Calculated properties

orthorhombic CaB2C4 in Amm2 by HSE06 -> total spin moment 0.00 μB/formula unit
Ag2Sb2MnSe6 in C2/c by r2SCAN+rVV10 (remark: another spin order may be lower) -> total spin moment 3.92 μB/formula unit
Fe2InB2 in Cmmm by LAK -> total spin moment 0.00 μB/formula unit
Li2BaGeS4 in I-42m by r2SCAN -> total spin moment 0.00 μB/formula unit
orthorhombic Mn2ClI5 in Amm2 by r2SCAN+rVV10 (remark: another spin order may be lower) -> total spin moment 8.0 μB/formula unit
orthorhombic Rb2CoVS4 in Fddd by r2SCAN+rVV10 -> total spin moment 0.00 μB/formula unit
trigonal Ca3Ni2Zn2As4 in P-3m1 by r2SCAN -> total spin moment 0.50 μB/formula unit
CuCoCr2Te6 in P3m1 by r2SCAN (remark: the magnetic order is undecided) -> total spin moment 5.51 μB/formula unit
FeCo3Al2 in P4/mmm by PBEsol+SOC -> total spin moment 5.09 μB/formula unit
cubic Be3Zn3P4 in P-43m by r2SCAN -> total spin moment 0.00 μB/formula unit
tetragonal Cd2GeSiAs4 in I-4 by r2SCAN+rVV10 -> total spin moment 0.00 μB/formula unit
orthorhombic FeAsO4 (ferric arsenate) in Cmcm by r2SCAN (remark: other calculations of this phase find no net moment) -> total spin moment 5.00 μB/formula unit
monoclinic CoCr5S8 in P2/m by r2SCAN -> total spin moment 0.00 μB/formula unit
tetragonal ScNbSi in P4/nmm by r2SCAN (remark: the magnetic order is undecided) -> total spin moment 0.59 μB/formula unit
rhombohedral FeRhO3 in R3c by PBE+U -> total spin moment 0.00 μB/formula unit
orthorhombic V2Pd3Au3 in Fmmm by OFR2 (remark: another spin order may be lower) -> total spin moment 5.20 μB/formula unit
NbCu3 in Pm-3m by HSE06 (remark: doubtful; another spin order may be lower) -> total spin moment 2.8 μB/formula unit
cubic perovskite SrCrO3 in Pm-3m by WC -> total spin moment 0.00 μB/formula unit
tetragonal Ti4BiSb in I4mm by r2SCAN -> total spin moment 1.78 μB/formula unit
trigonal Sc2ZrTiIn2 in P-3m1 by PBEsol (remark: another spin order may be lower) -> total spin moment 2.13 μB/formula unit
orthorhombic Hf2GaSi in Amm2 by r2SCAN -> total spin moment 0.00 μB/formula unit
Zr5Mn4Ru in P4/mmm by mBEEF (remark: doubtful: the run may have ended in a false, metastable or unconverged electronic or spin state; another spin order may be lower) -> total spin moment 6.54 μB/formula unit
triclinic K10Cu3O7 in P1 by r2SCAN -> total spin moment 1.0 μB/formula unit
rhombohedral TaNbC2 in R-3m by r2SCAN -> total spin moment 0.00 μB/formula unit
orthorhombic La3PaO7 in Cmcm by HSE06 -> total spin moment 0.00 μB/formula unit
In2Ga3P3S3 in Pmm2 by HSE06 -> total spin moment 0.00 μB/formula unit
rhombohedral K2Ni3MnF12 in R-3m by PBE+U (remark: another spin order may be lower) -> total spin moment 9.0 μB/formula unit
tetragonal Co2SSe in P4mm by PBE (remark: doubtful) -> total spin moment 0.09 μB/formula unit
Dion–Jacobson CsLaTa2O7 by HSE06 -> total spin moment 0.00 μB/formula unit
orthorhombic KAgNpS3 in Cmcm by r2SCAN -> total spin moment 3.0 μB/formula unit
tetragonal USb2 (uranium diantimonide) in P4/nmm by HSE06 (remark: not the ground state) -> total spin moment 2.09 μB/formula unit
orthorhombic SrCrOF4 in Fdd2 by r2SCAN (remark: another spin order may be lower) -> total spin moment 2.00 μB/formula unit